Simulation summary

At the HSE06 level, hexagonal lanthanum oxysulphide (remark: without LO-TO splitting) shows a highest phonon wavenumber at q = 0 (without LO–TO splitting) of 413 cm^-1.
At the PET-OMAD-S (machine-learned potential) level, CsCl-type AgCd (at 1.5 GPa) (remark: without LO-TO splitting) shows a highest phonon wavenumber at q = 0 (without LO–TO splitting) of 144 cm^-1.
At the MACE-MPA-0 (machine-learned potential) level, tetragonal ZrTaCN (space group No. 123) (remark: without LO-TO splitting) shows a highest phonon wavenumber at q = 0 (without LO–TO splitting) of 516 cm^-1.
At the PBEsol level, rock-salt tantalum(IV) carbide (space group No. 225) (at 4 GPa) (remark: without LO-TO splitting) shows a highest phonon wavenumber at q = 0 (without LO–TO splitting) of 575 cm^-1.
According to PBEsol, TlBiSe2 (space group I4/mcm) (remark: without LO-TO splitting) has a highest phonon wavenumber at q = 0 (without LO–TO splitting) of 155 cm^-1.
At the r2SCAN+rVV10 level, tetragonal Bi₂OS₂ (space group No. 129) (remark: without LO-TO splitting) shows a highest phonon wavenumber at q = 0 (without LO–TO splitting) of 483 cm^-1.
According to r2SCAN+rVV10, K2SeS4 (space group C2/m) (remark: without LO-TO splitting) has a highest phonon wavenumber at q = 0 (without LO–TO splitting) of 489 cm^-1.
According to PET-OMAD-S (machine-learned potential), Al2NP (space group R3m) (remark: without LO-TO splitting) has a highest phonon wavenumber at q = 0 (without LO–TO splitting) of 647 cm^-1.